| crystal | space group | system | functional | result |
|---|---|---|---|---|
| monoclinic La₁₂Nb₃ReO₂₈ | #6 | - | HSE06 hybrid DFT | calculated fundamental gap including spin–orbit effects 1.80 eV; ρ 6.47 g/cm3; energy above the lowest-energy combination of other phases 4 meV atom⁻¹ |
| cubic PbBi₂Si₃O₉(TeO₃) | #198 | - | HSE06 hybrid DFT | calculated fundamental gap including spin–orbit effects 4.48 eV |
| rhombohedral Mg₃Au₄Ge | #166 | - | r2SCAN meta-GGA | calculated fundamental gap including spin–orbit effects 0.00 eV |
| rhombohedral As₈Te₃ | #166 | - | HSE06 hybrid DFT | calculated fundamental gap including spin–orbit effects 0.00 eV |
| orthorhombic Pt₂ZrSi | #63 | - | r2SCAN meta-GGA | calculated fundamental gap including spin–orbit effects 0.00 eV |
| MgPd3Au2 | Cmmm | - | r2SCAN meta-GGA | calculated fundamental gap including spin–orbit effects 0.00 eV |
| Ba2Au5Sb3 | Ibam | - | HSE06 hybrid DFT | calculated fundamental gap including spin–orbit effects 0.00 eV |
| Ta5Ru6Al | Immm | - | r2SCAN meta-GGA | calculated fundamental gap including spin–orbit effects 0.00 eV |
| orthorhombic Ba₂AgSb₃ | #69 | - | HSE06 hybrid DFT | calculated fundamental gap including spin–orbit effects 0.00 eV |
| rhombohedral Sc₄Pt₂AgAu | #166 | - | r2SCAN meta-GGA | calculated fundamental gap including spin–orbit effects 0.00 eV |
| tetragonal ordered LaPd₂Sb₁.₅As₀.₅ | #115 | - | HSE06 hybrid DFT | calculated fundamental gap including spin–orbit effects 0.00 eV |
| ZnAl₀.₅Ga₁.₅O₄ | #227 | disordered solid solution | HSE06 hybrid DFT | calculated fundamental gap including spin–orbit effects 4.73 eV |